First-principles data

compound & symmetry & theory & result \\
\hline
monoclinic AsP$_3$ & Cm & r2SCAN+rVV10 & conduction-band effective mass 0.27 m0 \\
BaAg3Te3 & P63/m & r2SCAN+rVV10 & V/N 32.5 Å^3/atom \\